DFT results

Crystal, Symmetry, Method, Depth of the electron polaron state below the conduction band minimum [eV], Stabilization energy due to electron self-trapping [eV]
Na2Ti6O13, C2/m, r²SCAN, 0.92, 0.39